AlCoLa₄ (space group F-43m, no. 216); r2SCAN; on-site magnetic moment m_Co 0.41 μ_B
Cl₉Cu₂FeRb₃ (space group P-3m1, no. 164); r²SCAN+U; on-site magnetic moment m_Cu -0.26 μ_B; on-site magnetic moment m_Fe 3.99 μ_B